First-principles data

Compound, Space group, Theory, Unit cell volume [Å³], Number of atoms in the cell, Volume per atom [Å³]
V5AlC2, P-6m2, r2SCAN meta-GGA, 93.88, 8, 11.73